Calculated properties

According to r²SCAN, Y5Ru2In (I4/mcm) has a net moment of 0.38 μB/formula unit.